* Rh$_2$TiY (#123): DFT-r2SCAN position of the reflectivity dip 620 nm, reflectance at the local minimum of the reflection spectrum 47 %
* Sr2GaSi3 (Fmmm): DFT-r2SCAN position of the reflectivity dip 600 nm, reflectance at the local minimum of the reflection spectrum 24 %
* Ga$_4$Rh$_2$Zr$_3$ (#174): DFT-r2SCAN position of the reflectivity dip 390 nm, reflectance at the local minimum of the reflection spectrum 47 %
* GaAu$_2$AgSc$_4$ (#166): DFT-r2SCAN position of the reflectivity dip 740 nm, reflectance at the local minimum of the reflection spectrum 39 %